* V$_{2}$Ni$_{13}$ (space group P$\bar{1}$), neutral vanadium vacancy (Vac$_{V}$), 30-atom supercell, Ni-rich conditions: MACE-MPA-0 (machine-learned potential) ΔE$_{f}$ 1.77 eV
* TiSi$_{3}$C$_{4}$ (space group P3m1), under uniaxial strain of +2.4% in the [0001] direction: DFT-r2SCAN cell parameter a 3.117 Å, lattice parameter c 10.65 Å, density ρ 3.340 g/cm³, average nearest-neighbor distance 1.917 Å, shortest center-to-vertex distance in the C coordination polyhedron 1.900 Å, longest C bond length in the first coordination shell 2.124 Å
* TiPt$_{6}$Cu$_{5}$ (space group Cmmm): r²SCAN+DMFT at 600 K with a fixed double counting magnetic-ion share of the DMFT DOS at the gap edge where that share is smaller (0 if gapless or if a wide band sets the gap) 0.00 %
* CuBTe2 (space group I-42d): HSE06+D3 ε$_{s}$ 9.8
* Au/AlSb(110) metal-semiconductor junction: r²SCAN with HSE06 band edges (remark: this method failed a lab check: a barrier's change between two contacts on one III–V crystal; this method failed a lab check: a barrier's change between two nitrides or other such compounds on Si or Ge) electron Schottky barrier 1.04 eV, hole Schottky barrier 0.53 eV [expt.: Au on AlSb: Schottky barrier for electrons = 1.08 eV (n-type), Schottky barrier for holes = 0.55 eV (300 K, vacuum cleaved, photoresponse)]
* MgGeTeO6 (space group P-31c), N on O's site, in equilibrium with the phases into which the crystal would decompose: r²SCAN with HSE06 band edges E$_{form}$ (E$_{F}$ at midgap) 4.40 eV
* Y$_{2}$Co$_{3}$Ge (space group P6$_{3}$/mmc): DFT-r2SCAN saturation magnetic polarisation J$_{s}$ 0.42 T, DOS spin polarization at E$_{F}$ -6 %
* stannite Cu2HgSnTe4, Hg-on-Cu antisite: DFT-HSE06 (remark: further charges may be stable) E(0/+) - E$_{VBM}$ 0.39 eV, E$_{CBM}$ - E(0/+) 0.00 eV
* C$_{16}$H$_{14}$MnN$_{8}$ (space group P2$_{1}$/c): r²SCAN+rVV10 elastic modulus c$_{44}$ 1.4 GPa, elastic modulus c$_{55}$ 3.7 GPa, elastic modulus c$_{66}$ 4.9 GPa, elastic modulus c$_{15}$ 2.6 GPa, elastic modulus c$_{25}$ 2.1 GPa, elastic modulus c$_{35}$ -2.2 GPa
* Sr2Ca2P2O (space group I4/mmm), (001) surface: r²SCAN+rVV10 specific surface energy 0.65 J m⁻²
* SrCa$_{2}$PdPt$_{6}$B$_{2}$ (space group R$\bar{3}$m): DFT-r2SCAN 4d orbital population per Pd atom (occupied states) 9.5, normalized first moment of the occupied Pd 4d projected density of states about E$_{F}$ -2.61 eV, 5d orbital population per Pt atom (occupied states) 9.0, normalized first moment of the occupied Pt 5d projected density of states about E$_{F}$ -3.71 eV, 2p orbital population per B atom (occupied states) 2.6, normalized first moment of the occupied B 2p projected density of states about E$_{F}$ -5.26 eV
* Hg$_{3}$ZnSTe$_{3}$ (space group R3m): DFT-r2SCAN (remark: doubtful: the gap is so narrow that the bands may be inverted) directionally averaged hole effective mass (harmonic mean) 0.159 m0